{"formula": "BaSr5Se2Te4", "sg": "C2/m", "xc": "DFT-PBEsol", "hole mass (harmonic mean over directions) [m_e]": 0.371, "shear modulus (Hill average) [GPa]": 22.83, "Young's modulus (Hill average) [GPa]": 56.94, "highest zone-centre vibration of the computed cell [cm⁻¹]": 148.6, "energy of mixing from Sr3SeTe2 and Ba3SeTe2 in the Immm structure [meV/atom]": 5.145, "Poisson's ratio (Hill average)": 0.247}
{"formula": "TiPt2Ge3", "sg": "Pm", "xc": "DFT-PBEsol", "energy of formation [eV/atom]": -0.5}
{"formula": "CaLaAg4", "sg": "Imm2", "xc": "DFT-r2SCAN", "nearest neighbours (Ag–Ag) [Å]": 2.76, "nearest neighbours (La–Ag) [Å]": 3.24, "nearest neighbours (Ca–Ag) [Å]": 3.25}
{"formula": "BaZnBe2(BO3)2F2", "sg": "P-3", "case": "T = 600 K", "xc": "DFT-r2SCAN", "lattice thermal conductivity within one 100 nm grain (a) [W/(m K)]": 3.2, "lattice thermal conductivity within one 100 nm grain (b) [W/(m K)]": 3.2, "lattice thermal conductivity within one 100 nm grain (c) [W/(m K)]": 1.2}
{"formula": "MoNiAu2", "sg": "P4mm", "case": "(110)-oriented surface, slab thickness = 5.8 Å", "xc": "DFT-HSE06", "density of states within about 0.2 eV of the Fermi level [states/eV per atom]": 0.640}
{"formula": "β-Li3TaO4", "sg": "C2/c", "case": "Ta 4f7/2 core level", "xc": "DFT-HSE06", "binding energy from the valence band top [eV]": 22.33}
{"formula": "Cs2Al2O(AsO4)2", "sg": "P-1", "xc": "DFT-r2SCAN", "hole mass (at 21° from [1−10]) [m_e]": 8.5, "hole mass (along [110]) [m_e]": 13, "hole mass (normal to the ab plane) [m_e]": 28}
{"formula": "Ag2In2Te3Se", "sg": "C2", "case": "n-type carriers", "xc": "HSE06+SOC", "Seebeck coefficient at 600 K (doping 1e+18 per cm³) [μV/K]": -279, "Seebeck coefficient at 600 K (doping 1e+19 per cm³) [μV/K]": -117}